First-principles data

formula & symmetry & method & result \\
\hline
GdRu3B2 & P6/mmm & DFT (r2SCAN) & unscreened plasma energy of the conduction electrons 4.54 eV; smallest eigenvalue of the unscreened plasma frequency tensor 3.87 eV; lowest-energy plasmon 16.39 eV; LSPR quality factor −ε′/ε″ (λ = 633 nm) 0.16; αs (opaque sample) 40 %; visible light transmittance of a 10 nm film 33 % \\
YPd5Al7 & Imm2 & DFT (r2SCAN) & unscreened plasma energy of the conduction electrons 3.18 eV; smallest eigenvalue of the unscreened plasma frequency tensor 2.46 eV; lowest-energy plasmon 15.52 eV; LSPR quality factor −ε′/ε″ (λ = 633 nm) 0.39; αs (opaque sample) 38 %; visible light transmittance of a 10 nm film 31 % \\
Nb12RuIn3 & Pmmm & DFT (r2SCAN) & unscreened plasma energy of the conduction electrons 2.73 eV; smallest eigenvalue of the unscreened plasma frequency tensor 2.47 eV; lowest-energy plasmon 19.60 eV; LSPR quality factor −ε′/ε″ (λ = 633 nm) 0.24; αs (opaque sample) 34 %; visible light transmittance of a 10 nm film 17 % \\
BaSr2Al6 & P6/mmm & DFT (r2SCAN) & unscreened plasma energy of the conduction electrons 2.81 eV; smallest eigenvalue of the unscreened plasma frequency tensor 2.05 eV; lowest-energy plasmon 10.77 eV; αs (opaque sample) 52 %; visible light transmittance of a 10 nm film 46 %; bandwidth of hyperbolic dispersion 0.00 eV \\
La3Rh7As4 & C2/m & DFT (r2SCAN) & unscreened plasma energy of the conduction electrons 2.39 eV; smallest eigenvalue of the unscreened plasma frequency tensor 2.19 eV; lowest-energy plasmon 14.57 eV; αs (opaque sample) 47 %; visible light transmittance of a 10 nm film 25 %; bandwidth of hyperbolic dispersion 0.00 eV \\
ordered Hf0.5Zr2.5Zn2 & P4/mmm & DFT (r2SCAN) & unscreened plasma energy of the conduction electrons 2.76 eV; smallest eigenvalue of the unscreened plasma frequency tensor 1.25 eV; lowest-energy plasmon 15.85 eV; αs (opaque sample) 44 %; visible light transmittance of a 10 nm film 20 %; bandwidth of hyperbolic dispersion 0.00 eV \\
BaCu2Sn & R-3m & DFT (r2SCAN) & unscreened plasma energy of the conduction electrons 4.22 eV; smallest eigenvalue of the unscreened plasma frequency tensor 2.52 eV; lowest-energy plasmon 10.42 eV; LSPR quality factor −ε′/ε″ (λ = 633 nm) 0.01; αs (opaque sample) 48 %; visible light transmittance of a 10 nm film 39 % \\
MnIrO4 & Cmmm & r2SCAN+U & unscreened plasma energy of the conduction electrons 1.95 eV; smallest eigenvalue of the unscreened plasma frequency tensor 1.15 eV; lowest-energy plasmon 7.86 eV; αs (opaque sample) 65 %; visible light transmittance of a 10 nm film 39 %; bandwidth of hyperbolic dispersion 0.00 eV \\